| Formula | Space group | Method | Result |
|---|---|---|---|
| fluorite-type samarium dihydride | - | r²SCAN | elastic constant (C11) 124 GPa; elastic constant (C12) 58.0 GPa; elastic constant (C44) 66.5 GPa |
| ZnSnSb2 (zinc tin antimonide) | P-4m2, No. 115 | r²SCAN+rVV10 | elastic constant (C11) 90.6 GPa; elastic constant (C12) 22.5 GPa; elastic constant (C13) 38.7 GPa; elastic constant (C33) 73.6 GPa; elastic constant (C44) 35.5 GPa; elastic constant (C66) 18.9 GPa |
| GeSiO4 | I-4, No. 82 | r²SCAN | elastic constant (C11) 73.3 GPa; elastic constant (C12) -19.1 GPa; elastic constant (C13) 22.1 GPa; elastic constant (C33) 70.6 GPa; elastic constant (C44) 23.1 GPa; elastic constant (C66) 24.2 GPa |
| La-Cu-Zn compound La5CuZn4 | P4/mmm, No. 123 | r²SCAN | elastic constant (C11) 73.8 GPa; elastic constant (C12) 40.6 GPa; elastic constant (C13) 38.7 GPa; elastic constant (C33) 72.7 GPa; elastic constant (C44) 31.1 GPa; elastic constant (C66) 34.4 GPa |
| C4H12N2O8P2Zn2 | P-1, No. 2 | r²SCAN+rVV10 | elastic constant (C44) 25.8 GPa; elastic constant (C55) 20.2 GPa; elastic constant (C66) 22.4 GPa; elastic constant (C14) -11.0 GPa; elastic constant (C15) 4.9 GPa; elastic constant (C16) 2.9 GPa |
| Ba2YO3Br | P4/nmm, No. 129 | r²SCAN | elastic constant (C11) 121 GPa; elastic constant (C12) 54.8 GPa; elastic constant (C13) 31.9 GPa; elastic constant (C33) 75.6 GPa; elastic constant (C44) 27.3 GPa; elastic constant (C66) 52.8 GPa |
| SrB5O7F3 | Cmc21, No. 36 | r²SCAN | elastic constant (C11) 201 GPa; elastic constant (C12) 3.4 GPa; elastic constant (C13) 11.7 GPa; elastic constant (C22) 85.9 GPa; elastic constant (C23) 7.4 GPa; elastic constant (C33) 60.8 GPa |
| La-Ir-Pd compound La4Ir2Pd | C2/m, No. 12 | r²SCAN | elastic constant (C46) -0.5 GPa |
| Y2Te3 (yttrium(III) telluride) | Fddd, No. 70 | r²SCAN+rVV10 | elastic constant (C11) 56.8 GPa; elastic constant (C12) 15.9 GPa; elastic constant (C13) 25.3 GPa; elastic constant (C22) 83.5 GPa; elastic constant (C23) 12.9 GPa; elastic constant (C33) 71.2 GPa |
| C4H2O4Pb | P21/c | r²SCAN+rVV10 | elastic constant (C44) 15.3 GPa; elastic constant (C55) 14.7 GPa; elastic constant (C66) 12.1 GPa; elastic constant (C15) 2.9 GPa; elastic constant (C25) -1.0 GPa; elastic constant (C35) 6.9 GPa |
| copper scandium fluoride Cu2ScF8 | C2/m, No. 12 | r²SCAN | elastic constant (C44) 31.2 GPa; elastic constant (C55) 20.5 GPa; elastic constant (C66) 33.2 GPa; elastic constant (C15) -23.0 GPa; elastic constant (C25) 5.0 GPa; elastic constant (C35) -4.6 GPa |
| Ge2SbSe3 | P21/m, No. 11 | r²SCAN+rVV10 | elastic constant (C46) 8.6 GPa |
| C14H8S4 (dibenzotetrathiafulvalene) | Cc, No. 9 | r²SCAN+rVV10 | elastic constant (C11) 48.5 GPa; elastic constant (C12) 3.4 GPa; elastic constant (C13) 0.1 GPa; elastic constant (C22) 21.5 GPa; elastic constant (C23) 10.0 GPa; elastic constant (C33) 15.3 GPa |
| cesium tungsten chloride CsW3Cl9 | P-3, No. 147 | r²SCAN+U+rVV10 | elastic constant (C11) 32.9 GPa; elastic constant (C12) 9.5 GPa; elastic constant (C13) 8.3 GPa; elastic constant (C33) 37.4 GPa; elastic constant (C44) 10.6 GPa; elastic constant (C14) 0.6 GPa |
| La2MgTiO6 | C2/m | r²SCAN | elastic constant (C44) 78.5 GPa; elastic constant (C55) 92.6 GPa; elastic constant (C66) 64.8 GPa; elastic constant (C15) -19.5 GPa; elastic constant (C25) -4.1 GPa; elastic constant (C35) -18.9 GPa |
| BiCo2GaS6 | P21/m | r²SCAN | elastic constant (C44) 41.6 GPa; elastic constant (C55) 22.9 GPa; elastic constant (C66) 39.5 GPa; elastic constant (C15) -0.4 GPa; elastic constant (C25) -2.8 GPa; elastic constant (C35) -14.3 GPa |